Calculated properties

| crystal | space group | functional | remark | result |
|---|---|---|---|---|
| SnTeSe | Pmn21 | r2SCAN+rVV10 | - | Fermi-level DOS projected onto Sn 5s orbitals (per eV per Sn atom) 0.038; Fermi-level DOS projected onto Sn 5p orbitals (per eV per Sn atom) 0.007; Fermi-level DOS projected onto Te 5s orbitals (per eV per Te atom) 0.002; Fermi-level DOS projected onto Te 5p orbitals (per eV per Te atom) 0.21; Fermi-level DOS projected onto Se 4p orbitals (per eV per Se atom) 0.061 |
| amorphous Si0.85O0.09H0.06 (mass density 2.171 g cm⁻³) | - | r2SCAN+rVV10 | a learned potential made the glass; this method failed its lab check; its conductivities tend to be low | Allen–Feldman thermal conductivity κAF at 300 K 0.650 W/(m K); 300 K thermal diffusivity 0.398 mm²/s |